Simulation summary

1. ZrTa₃B₄ (space group Pmm2, #25): r2SCAN ħω_p (intraband, unscreened) 3.95 eV, lowest unscreened intraband plasma energy over electric-field directions 2.94 eV, lowest plasmon frequency 22.06 eV, fraction of incident sunlight absorbed by an opaque specimen 46 %, luminous transmittance T_lum for a 10 nm thin film 26 %, width of the energy range where the principal components of Re ε differ in sign 0.00 eV
2. SrNi2Si (space group P63/mmc): r2SCAN ħω_p (intraband, unscreened) 5.46 eV, lowest unscreened intraband plasma energy over electric-field directions 1.57 eV, lowest plasmon frequency 4.09 eV, photon-energy span of the clear window above the plasmon 0.00 eV, plasmonic quality factor −ε_1/ε_2 at 633 nm 0.04, fraction of incident sunlight absorbed by an opaque specimen 42 %
3. Heusler CeAu₂In: r2SCAN ħω_p (intraband, unscreened) 4.56 eV, lowest unscreened intraband plasma energy over electric-field directions 4.50 eV, lowest plasmon frequency 12.25 eV, plasmonic quality factor −ε_1/ε_2 at 633 nm 0.76, fraction of incident sunlight absorbed by an opaque specimen 34 %, luminous transmittance T_lum for a 10 nm thin film 36 %
4. SrRuIrB₂ (space group I4̄m2, #119): r2SCAN ħω_p (intraband, unscreened) 3.71 eV, lowest unscreened intraband plasma energy over electric-field directions 2.01 eV, lowest plasmon frequency 14.09 eV, interband absorption onset energy 0.68 eV, fraction of incident sunlight absorbed by an opaque specimen 64 %, luminous transmittance T_lum for a 10 nm thin film 42 %
5. Sc₅PdPt₄ (space group P4/mmm, #123): r2SCAN ħω_p (intraband, unscreened) 6.61 eV, lowest unscreened intraband plasma energy over electric-field directions 5.95 eV, lowest plasmon frequency 2.63 eV, photon-energy span of the clear window above the plasmon 0.00 eV, plasmonic quality factor −ε_1/ε_2 at 633 nm 0.83, fraction of incident sunlight absorbed by an opaque specimen 34 %
6. Ta2Cr3Si (space group P63/mmc): r2SCAN ħω_p (intraband, unscreened) 2.59 eV, lowest plasmon frequency 22.04 eV, fraction of incident sunlight absorbed by an opaque specimen 39 %, luminous transmittance T_lum for a 10 nm thin film 14 %, width of the energy range where the principal components of Re ε differ in sign 0.00 eV, mean interband ε″ (800–2500 nm) 50
7. BaAl₂ (space group Fd3̄m, #227): r2SCAN ħω_p (intraband, unscreened) 4.88 eV, lowest plasmon frequency 11.13 eV, plasmonic quality factor −ε_1/ε_2 at 633 nm 0.46, fraction of incident sunlight absorbed by an opaque specimen 36 %, luminous transmittance T_lum for a 10 nm thin film 24 %, mean interband ε″ (800–2500 nm) 36
8. BaNiRhGe₂ (space group I4̄m2, #119): r2SCAN ħω_p (intraband, unscreened) 3.49 eV, lowest unscreened intraband plasma energy over electric-field directions 2.25 eV, lowest plasmon frequency 12.42 eV, plasmonic quality factor −ε_1/ε_2 at 633 nm 0.27, fraction of incident sunlight absorbed by an opaque specimen 47 %, luminous transmittance T_lum for a 10 nm thin film 39 %
9. Y₄PdAl (space group F4̄3m, #216): r2SCAN ħω_p (intraband, unscreened) 1.58 eV, lowest plasmon frequency 12.46 eV, plasmonic quality factor −ε_1/ε_2 at 633 nm 0.15, fraction of incident sunlight absorbed by an opaque specimen 43 %, luminous transmittance T_lum for a 10 nm thin film 26 %, mean interband ε″ (800–2500 nm) 34
10. La₂Pt₄SnSi₃ (space group P4̄m2, #115): r2SCAN ħω_p (intraband, unscreened) 4.57 eV, lowest unscreened intraband plasma energy over electric-field directions 2.75 eV, lowest plasmon frequency 15.55 eV, plasmonic quality factor −ε_1/ε_2 at 633 nm 0.10, fraction of incident sunlight absorbed by an opaque specimen 43 %, luminous transmittance T_lum for a 10 nm thin film 35 %
11. Nb₁₄RuPd (space group Cmmm, #65): r2SCAN ħω_p (intraband, unscreened) 5.19 eV, lowest unscreened intraband plasma energy over electric-field directions 4.65 eV, lowest plasmon frequency 11.02 eV, plasmonic quality factor −ε_1/ε_2 at 633 nm 0.41, fraction of incident sunlight absorbed by an opaque specimen 30 %, luminous transmittance T_lum for a 10 nm thin film 17 %
12. Ba3CaAu4 (space group P4/mmm): r2SCAN ħω_p (intraband, unscreened) 4.41 eV, lowest unscreened intraband plasma energy over electric-field directions 4.27 eV, lowest plasmon frequency 9.35 eV, plasmonic quality factor −ε_1/ε_2 at 633 nm 0.50, fraction of incident sunlight absorbed by an opaque specimen 43 %, luminous transmittance T_lum for a 10 nm thin film 60 %
13. RhGe (space group Pnma): r2SCAN ħω_p (intraband, unscreened) 4.15 eV, lowest unscreened intraband plasma energy over electric-field directions 2.49 eV, lowest plasmon frequency 20.45 eV, fraction of incident sunlight absorbed by an opaque specimen 51 %, luminous transmittance T_lum for a 10 nm thin film 21 %, width of the energy range where the principal components of Re ε differ in sign 0.26 eV
14. Zr₆In₅Sn (space group Immm, #71): r2SCAN ħω_p (intraband, unscreened) 4.45 eV, lowest unscreened intraband plasma energy over electric-field directions 3.55 eV, lowest plasmon frequency 14.52 eV, fraction of incident sunlight absorbed by an opaque specimen 46 %, luminous transmittance T_lum for a 10 nm thin film 28 %, width of the energy range where the principal components of Re ε differ in sign 0.00 eV
15. Y2MgRuC (space group P4/mmm): r2SCAN ħω_p (intraband, unscreened) 3.10 eV, lowest unscreened intraband plasma energy over electric-field directions 2.95 eV, lowest plasmon frequency 14.71 eV, fraction of incident sunlight absorbed by an opaque specimen 48 %, luminous transmittance T_lum for a 10 nm thin film 26 %, width of the energy range where the principal components of Re ε differ in sign 0.00 eV
16. La₂Co (space group C2/m, #12): r2SCAN+rVV10 ħω_p (intraband, unscreened) 2.90 eV, lowest unscreened intraband plasma energy over electric-field directions 1.84 eV, lowest plasmon frequency 10.73 eV, fraction of incident sunlight absorbed by an opaque specimen 40 %, luminous transmittance T_lum for a 10 nm thin film 18 %, width of the energy range where the principal components of Re ε differ in sign 0.00 eV
17. Au₂SbAs (space group R3̄m, #166): r2SCAN ħω_p (intraband, unscreened) 8.15 eV, lowest unscreened intraband plasma energy over electric-field directions 7.57 eV, lowest plasmon frequency 9.82 eV, plasmonic quality factor −ε_1/ε_2 at 633 nm 1.4, fraction of incident sunlight absorbed by an opaque specimen 17 %, luminous transmittance T_lum for a 10 nm thin film 19 %
18. Sc₄Pd₃Au₂ (space group C2/m, #12): r2SCAN ħω_p (intraband, unscreened) 3.71 eV, lowest unscreened intraband plasma energy over electric-field directions 3.52 eV, lowest plasmon frequency 11.34 eV, plasmonic quality factor −ε_1/ε_2 at 633 nm 0.23, fraction of incident sunlight absorbed by an opaque specimen 44 %, luminous transmittance T_lum for a 10 nm thin film 44 %
19. Y₂Pd₄ZnSi₃ (space group P4̄m2, #115): r2SCAN ħω_p (intraband, unscreened) 4.63 eV, lowest unscreened intraband plasma energy over electric-field directions 3.69 eV, lowest plasmon frequency 15.41 eV, plasmonic quality factor −ε_1/ε_2 at 633 nm 0.53, fraction of incident sunlight absorbed by an opaque specimen 37 %, luminous transmittance T_lum for a 10 nm thin film 41 %
20. VW3Mo8 (space group Immm): r2SCAN ħω_p (intraband, unscreened) 7.52 eV, lowest unscreened intraband plasma energy over electric-field directions 7.45 eV, lowest plasmon frequency 10.93 eV, fraction of incident sunlight absorbed by an opaque specimen 35 %, luminous transmittance T_lum for a 10 nm thin film 16 %, width of the energy range where the principal components of Re ε differ in sign 0.00 eV
21. LaYIn (space group P63/mmc): r2SCAN ħω_p (intraband, unscreened) 3.01 eV, lowest unscreened intraband plasma energy over electric-field directions 2.69 eV, lowest plasmon frequency 12.05 eV, plasmonic quality factor −ε_1/ε_2 at 633 nm 0.01, fraction of incident sunlight absorbed by an opaque specimen 46 %, luminous transmittance T_lum for a 10 nm thin film 28 %
22. Ca₃Y₅ (space group P4/mmm, #123): r2SCAN ħω_p (intraband, unscreened) 1.42 eV, lowest unscreened intraband plasma energy over electric-field directions 0.41 eV, lowest plasmon frequency 10.47 eV, plasmonic quality factor −ε_1/ε_2 at 633 nm 0.51, fraction of incident sunlight absorbed by an opaque specimen 42 %, luminous transmittance T_lum for a 10 nm thin film 40 %
23. Rh₃Zn₂Si (space group Cmmm, #65): r2SCAN ħω_p (intraband, unscreened) 5.02 eV, lowest unscreened intraband plasma energy over electric-field directions 4.89 eV, lowest plasmon frequency 19.67 eV, fraction of incident sunlight absorbed by an opaque specimen 46 %, luminous transmittance T_lum for a 10 nm thin film 25 %, width of the energy range where the principal components of Re ε differ in sign 0.00 eV
24. Sc₂Au₃Zn (space group P3̄m1, #164): r2SCAN ħω_p (intraband, unscreened) 4.17 eV, lowest unscreened intraband plasma energy over electric-field directions 3.79 eV, lowest plasmon frequency 11.98 eV, plasmonic quality factor −ε_1/ε_2 at 633 nm 0.71, fraction of incident sunlight absorbed by an opaque specimen 34 %, luminous transmittance T_lum for a 10 nm thin film 45 %